PBE+D3(BJ)+SOC run on InSb-I finished: volume of the conventional unit cell = 280.6 Å³, number of formula units Z = 4